First-principles data

Cu2GaBS4 in I-4; DFT (r2SCAN) (remark: signs depend on the cell's orientation); bare electronic contribution to r51 1.66 pm/V; bare electronic contribution to r13 1.65 pm/V; bare electronic contribution to r41 0.48 pm/V; bare electronic contribution to r63 0.48 pm/V
AgGa2Al6 in C2/c; DFT (r2SCAN); Ag-site V_zz -3.49 ×10²¹ V/m²; Ag quadrupolar asymmetry parameter η_Q 0.89; Ga-site V_zz 3.11 ×10²¹ V/m²; Ga quadrupolar asymmetry parameter η_Q 0.43; Ga NQCC (absolute value) 12.9 MHz; position of the highest-frequency peak in the gallium NQR spectrum 6.63 MHz
TcIBr3 in Cc; r²SCAN+rVV10; average QTAIM atomic volume of Tc 14.4 Å^3; average QTAIM atomic volume of I 42.1 Å^3; average QTAIM atomic volume of Br 32.7 Å^3
MgZnSSe in R3m; DFT (r2SCAN); a 4.007 Å; unit-cell edge length c 19.60 Å; D_calc 3.668 g cm⁻³; mean distance to the closest neighbouring atom 2.394 Å; shortest bond length from Zn to its first coordination sphere 2.337 Å; longest center-to-vertex distance in the Zn coordination polyhedron 2.462 Å
Sr2Au3Zn5 in P-4m2; DFT (r2SCAN); Sr-site V_zz 2.92 ×10²¹ V/m²; Sr quadrupolar asymmetry parameter η_Q 0.28; Sr NQCC (absolute value) 21.5 MHz; position of the highest-frequency peak in the strontium NQR spectrum 3.56 MHz
Y3Zn2In3 in Cmcm; DFT (r2SCAN); formation energy -0.56 eV per atom
C16H12CoN2O4 in Cc; r²SCAN+rVV10 shifted to the HSE06 gap; refractive index for 589 nm light polarised at an angle of 11° to the a-axis 1.68; refractive index along the b axis at 589 nm 1.82; RI at 589 nm (28° from the c axis) 2.05
WSn3Se8 in P3m1; hybrid DFT (HSE06); theoretical band gap E_g 0.00 eV
ThSe3 in P2_1/m; r²SCAN+rVV10 shifted to the HSE06 gap; refractive index n for 589 nm light polarised normal to (001) 2.58; refractive index along the b axis at 589 nm 2.72; index of refraction for a-polarized light (589 nm) 3.06
B3 AlSb, H interstitial defect (H_i), at the chemical potential limit most favorable to the defect; r²SCAN+rVV10 with HSE06 band edges; defect formation energy at the valence band maximum (q = +1) 1.33 eV; defect formation energy at the valence band maximum (q = 0) 2.40 eV; defect formation energy at the valence band maximum (q = -1) 2.53 eV
MoPt2Cu in P4/mmm, (1 1 0)-oriented surface, 7.8 Å thick layer; hybrid DFT (HSE06); density of states within about 0.2 eV of the Fermi energy 0.607 states/eV per atom
BaY2(TeO3)4 in P-1; r²SCANh, of the electrons alone, at long wavelengths; n_max − n_min 0.131; real part of the refractive index 1.804